Within r2SCAN, orthorhombic NaLi$_{2}$AsO$_{4}$ (Pmn2$_{1}$) is found to have a unit cell volume of 181.9 Å³, a number of formula units Z of 2 and a volume per atom of 11.37 Å³.
monoclinic Ti$_{2}$Nb$_{6}$Sn (C2/m) was studied in r2SCAN, where its unit-cell volume (Z = 2) equals 327.6 Å³ and its volume per atom equals 18.20 Å³.
Within rVV10, monoclinic HfTi$_{2}$S$_{3}$Se$_{2}$Te (Cm) is found to have a unit-cell volume (Z = 2) of 417.8 Å³.
Within PBEsol, HfRh2Pt (P4/mmm) is found to have a conventional cell volume (4 atoms) of 60.21 Å³.
Within r²SCAN+rVV10, cubic Sr$_{3}$BiO (Pm-3m) is found to have a unit cell volume of 135.1 Å³ and a number of formula units Z of 1.
3R β-CuCNS was studied in PET-MAD-S 1.6 (machine-learned potential), where its unit-cell volume (hexagonal axes, 12 atoms) equals 203.4 Å³.
rhombohedral HgCdSTe (R3m) was studied in r2SCAN, where its conventional cell volume (hexagonal axes) equals 366.4 Å³ and its number of formula units Z equals 3.
rhombohedral RbLuS$_{2}$ (R-3m) was studied in r²SCAN+rVV10, where its unit cell volume (hexagonal axes) equals 308.2 Å³ and its number of atoms in the cell equals 12.